NbCuGe in Pnma was studied in r²SCAN, where its perceptual lightness L* equals 77, its CIELAB a* equals 0.00, its CIELAB b* (+ yellow, − blue) equals 2 and its chroma in the CIE L*a*b* colour space equals 2.
Within PET-MAD-S 1.6 (machine-learned potential), RbAg3Se2 in P-3m1 is found to have a Hill shear modulus of 8.72 GPa, a VRH Young's modulus of 22.07 GPa, a C11 of 32.37 GPa, a C12 of 12.74 GPa, a C13 of 11.23 GPa and a C33 of 15.92 GPa.
The (010) face of Ti5TaC5 in C2/m (Ti5TaC5-terminated, with Ti5TaC5 beneath) was studied in r²SCAN, where its work function φ equals 3.8 eV.
Within r2SCAN+U+rVV10, ordered Rb0.5Li0.5FeCl3 in P1 is found to have a hole effective density of states (Nv) at 300 K of 5.4e+20 cm⁻³, a valence-band separation Ev1 − Ev2 within the VBM spin channel of 0.73 eV and an E_VBM − E_VBM(opposite spin) of 0.03 eV.
Ag3BiS3 in R3c was studied in r2SCAN shifted to the HSE06 gap with spin–orbit coupling, where its n⊥c (λ = 589 nm) equals 3.59 and its nc(589 nm) equals 3.31.
Within LAK, B19 TiPt in Pmma is found to have a spin moment at the Ti site of 0.36 Bohr magnetons.
GeO2 in C2 was studied in r2SCAN with spin–orbit coupling, where its valence-band spin-splitting energy equals 0.00 meV and its conduction-band spin splitting Δc equals 0.00 meV.
Hf2Pt2GaBi in I-42d was studied in r2SCAN with spin–orbit coupling, where its valence-band spin-splitting energy equals 4 meV, its valence-band spin-splitting constant equals 0.11 eV Å, its conduction-band spin splitting Δc equals 33 meV and its spin-splitting coefficient α for conduction electrons equals 0.45 eV Å.
Within HSE06, RhPt5 in C2/m is found to have a lowest optical-branch frequency at the BZ center (negative for an imaginary mode) of 59.56 cm-1.
Within r²SCAN, Zn4OF6 in P63mc is found to have a mh* (ab plane) of 4.4 mₑ and a hole effective mass along the c axis of 3.2 mₑ.
ScAu2Al4 in Pnma was studied in r²SCAN, where its N_3d(EF) of Sc in states/(eV·Sc atom) equals 0.66, its N_5d(EF) of Au in states/(eV·Au atom) equals 0.041 and its N_3p(EF) of Al in states/(eV·Al atom) equals 0.18.
Within r²SCAN, BaMg6Ge2 in P4/mmm is found to have an ωp of 4.50 eV, a root-mean-square Fermi velocity of 8.58 ×10⁵ m/s, a ρλ of 21.5 ×10⁻¹⁶ Ω m², a minimum plasma energy ħω_p of 4.24 eV, a largest intraband plasma frequency of 4.98 eV and a resistivity × MFP along the best axis of 19.0 ×10⁻¹⁶ Ω m².
La(CO3)F in P-62m was studied in HSE06, where its calculated min. direct gap equals 7.03 eV and its calculated SOC-corrected band gap equals 6.76 eV.
Within r²SCAN, MnCo5Al6 in Cmmm is found to have a shear modulus of 99.7 GPa, a modulus of elasticity in tension of 248 GPa, a negative ratio of transverse to axial strain of 0.25, a density of 6.01 g/cm3, a bulk modulus −V(∂P/∂V) of 162 GPa and a universal anisotropy index (5G_V/GR + KV/KR − 6) of 1.4.
Within HSE06, NbRuIrCo in Pmmm (at 6 GPa) is found to have an average DOS within approximately ±0.2 eV of the Fermi level of 0.456 states/eV per atom and a mean Fermi velocity ⟨vF⟩ of 6.070 10⁵ m/s.
Holes in Ba3Hf2Se7 in I4/mmm was studied in r2SCAN with spin–orbit coupling (remark: The undoped crystal's own electrons and holes change the coefficient by 10 μV/K or more up to 10¹⁸ per cm³ at 600 K and up to 10¹⁹ at 900 K, and the second set's often at heavier doping and lower temperature too. Those values, of which some even have their sign reversed, hang on the gap, and on giving electrons and holes the same relaxation time. r2SCAN usually makes a gap too narrow. HSE06 gives these bands a gap of 0.94 eV), where its Seebeck coefficient at 900 K and a carrier concentration of 1e+18 cm⁻³ equals -277 μV/K, its Seebeck coefficient at 900 K and a carrier concentration of 1e+19 cm⁻³ equals 168 μV/K, its Seebeck coefficient at 900 K and a carrier concentration of 1e+20 cm⁻³ equals 341 μV/K and its Seebeck coefficient at 900 K and a carrier concentration of 1e+21 cm⁻³ equals 179 μV/K.
The (110) face of ordered GaSb0.25As0.75 in P-43m (Ga2As2-terminated, with Ga2SbAs beneath, from the bulk band edges) was studied in r2SCAN+rVV10, where its E_vac − E_VBM equals 4.9 eV.
Within r2SCAN+rVV10, amorphous tantalum hafnium oxide (Hf/(Ta+Hf) = 0.49) (remark: a learned potential made the glass; this method failed its lab check; its conductivities tend to be low) is found to have an AF thermal conductivity at 600 K of 0.902 W/(m K).
Sc2CI2 in P-3m1 was studied in r2SCAN+rVV10, where its me* in the ab plane equals 0.42 mₑ and its electron effective mass me* along the c direction equals 5.4 mₑ.
Within r²SCAN, CsVAs2O7 in C2 (+1.5% isotropic strain within the (010) plane) is found to have a lattice parameter along the a axis of 7.704 angstrom, a lattice constant b of 8.470 angstrom, a unit-cell edge length c of 6.397 angstrom, a density of 3.546 g/cm3, an average nearest-neighbor distance ⟨dNN⟩ of 1.848 angstrom and a shortest center-to-vertex distance in the V coordination polyhedron of 1.994 angstrom.
SrAu12 in I4/mmm was studied in r²SCAN, where its Re εr at 633 nm wavelength equals -10 and its ε″(633 nm) equals 9.1.
MnV4Se8 in F-43m was studied in r²SCAN, where its highest phonon frequency ω_max equals 322 cm-1, its maximum ωLO(Γ) equals 320 cm-1, its average phonon wavenumber equals 175 cm-1, its Debye temperature from the mean phonon frequency equals 336 K, its largest phonon band gap equals 20 cm-1 and its E_ZPE equals 32.5 meV per atom.
beta-GaS in P63/mmc was studied in r2SCAN+rVV10, where its directionally averaged linear thermal expansion coefficient αL at 100 K equals 5.1 ppm/K, its directionally averaged linear thermal expansion coefficient αL at 200 K equals 8.2 ppm/K, its directionally averaged linear thermal expansion coefficient αL at 300 K equals 9.3 ppm/K, its directionally averaged linear thermal expansion coefficient αL at 400 K equals 9.7 ppm/K, its directionally averaged linear thermal expansion coefficient αL at 500 K equals 10.0 ppm/K and its directionally averaged linear thermal expansion coefficient αL at 700 K equals 10.2 ppm/K.
Ca2N2At in C2/c was studied in r²SCAN, where its calcium electric field gradient (Vzz) equals 2.19 ×10²¹ V/m², its η of the EFG at Ca equals 0.94, its modulus of the calcium nuclear quadrupole coupling e²Qq/h equals 2.16 MHz, its highest Ca NQR frequency equals 0.420 MHz, its nitrogen electric field gradient (Vzz) equals -6.92 ×10²¹ V/m² and its η of the EFG at N equals 0.09.
Within r²SCAN, Ca2NiGa7 in P-4m2 is found to have an ωp of 4.83 eV, a root-mean-square Fermi velocity of 7.23 ×10⁵ m/s, a ρλ of 16.1 ×10⁻¹⁶ Ω m², a minimum plasma energy ħω_p of 3.25 eV, a largest intraband plasma frequency of 5.46 eV and a resistivity × MFP along the best axis of 13.0 ×10⁻¹⁶ Ω m².
Within r2SCAN+rVV10, Cs2SnI5Cl in I4mm is found to have a Cs 5p electron count per atom (filled states) of 6.0, a barycentre of the filled part of the Cs 5p band referenced to the valence band edge Ev of -7.40 eV, a Sn 5s electron count per atom (filled states) of 1.3, a barycentre of the filled part of the Sn 5s band referenced to the valence band edge Ev of -7.56 eV, a Sn 5p electron count per atom (filled states) of 2.1 and an I 5p electron count per atom (filled states) of 5.4.
Within r²SCAN, NaCu3Re6Te3S8 in R-3c is found to have an E_hull (compound itself excluded from the hull) of 71 meV per atom.
Within HSE06, La2CoSnO6 in C2/m is found to have a calculated energy band gap of 4.2 eV.
Within r2SCAN+rVV10, spinel ZnCr2O4(100) covered by cubic SrS(100) is found to have a closest atomic contact across the interface of 2.38 angstrom and a dipole-induced potential shift at the interface of -1.43 eV.
Within r²SCAN, AgOsCl6 in P4_2/m is found to have an electron effective mass m* of 3.80 mₑ.
MgHf3Fe8 in R3m was studied in r²SCAN, where its N_5d(EF) of Hf in states/(eV·Hf atom) equals 0.49 and its N_3d(EF) of Fe in states/(eV·Fe atom) equals 0.52.
Within r²SCAN, Pd12CuIn3 in P4/mmm is found to have a formation energy from the elements of -0.4 eV atom⁻¹.